Computed values

When amorphous SiO2/largely crystalline HfO2 with an oxide layer of 50% Dy and 50% W is calculated with DFT (r2SCAN) (remark: a learned potential made the glass), the threshold voltage shift is -0.297 V, the Δt (thickness added to the stack) is 3.416 Å and the excess energy per cation over the crystalline oxide is -0.169 eV.